First-principles data

GAM run on BaVCl₆ [#148] finished: enthalpy of formation = -1.52 eV per atom
HSE06 hybrid DFT run on WC-type vanadium mononitride finished: enthalpy of formation = -1.32 eV per atom; vs measured: VN (Fm-3m): formation enthalpy = -217.2 kJ/mol (298 K)
r²SCAN+U run on CuAlO3 [Fddd] finished: enthalpy of formation = -1.85 eV per atom
PBE+D3 run on chalcopyrite copper iron sulfide (remark: D3 may have made this false) finished: enthalpy of formation = -0.42 eV per atom; vs measured: formation enthalpy = -45.5 kcal/mol (298 K)
r²SCAN+rVV10 run on Ti3Pd3Ge2Si [Imm2] (remark: doubtful: it includes the strain energy of another functional's geometry) finished: enthalpy of formation = -0.69 eV per atom
SCAN+rVV10 run on Sc3As2Te [P63/mmc] (remark: doubtful: it includes the strain energy of another functional's geometry) finished: enthalpy of formation = -1.53 eV per atom
r2SCAN meta-GGA run on InGaAlBP₄ [#82] finished: enthalpy of formation = -0.38 eV per atom
r²SCAN+rVV10 run on CuGeAsS [#160] finished: enthalpy of formation = -0.26 eV per atom